DFT results

HfZrO4 (hafnium zirconium oxide) (#65), Si replacing Zr
functional: DD-RSH-CAM
ZPL of the conduction-band-to-defect transition (initial charge state +1): 4.57 eV
Franck-Condon shift dFC for capture of an electron by a center of charge +1: 1.68 eV
mean phonon energy of the q → q − 1 electron-capture transition with q = +1: 54 meV
lower bound to the Huang-Rhys S factor for electron capture at a centre in charge state +1: 30.8
classical NMP barrier (e⁻ capture, initial charge state +1): 1.25 eV
free-to-bound emission peak (radiative electron capture, initial q = +1): 2.90 eV

In2S3 (I41/amd), Mg on In's site, site 8e at 0 0.25 0.2
functional: r2SCAN with HSE06 band edges
ZPL of the conduction-band-to-defect transition (initial charge state 0): 1.33 eV
Franck-Condon shift dFC for capture of an electron by a center of charge 0: 0.79 eV
mean phonon energy of the q → q − 1 electron-capture transition with q = 0: 25 meV
lower bound to the Huang-Rhys S factor for electron capture at a centre in charge state 0: 31.0
classical NMP barrier (e⁻ capture, initial charge state 0): 0.10 eV
free-to-bound emission peak (radiative electron capture, initial q = 0): 0.55 eV

MgGeTeO6 (#163), Te antisite on the Ge site
functional: r2SCAN with HSE06 band edges
remark: further charges may be stable
zero-phonon line (ZPL) for hole capture at q = +1: 3.20 eV
reorganisation energy λ for hole capture by a centre of charge +1: 1.36 eV
mean phonon energy ħω for hole capture at q = +1: 73 meV
Huang–Rhys factor S (lower bound, hole capture, q = +1): 18.6
classical NMP hole-capture barrier (initial charge state +1): 0.62 eV
photoluminescence peak energy for radiative recombination of a valence-band hole with the defect in charge state +1: 1.84 eV

3C-SiC (#216), Co replacing Si
functional: r2SCAN with HSE06 band edges
zero-phonon line (ZPL) for hole capture at q = 0: 1.42 eV
reorganisation energy λ for hole capture by a centre of charge 0: 0.29 eV
mean phonon energy ħω for hole capture at q = 0: 79 meV
Huang–Rhys factor S (lower bound, hole capture, q = 0): 3.6
classical NMP hole-capture barrier (initial charge state 0): 1.13 eV
photoluminescence peak energy for radiative recombination of a valence-band hole with the defect in charge state 0: 1.13 eV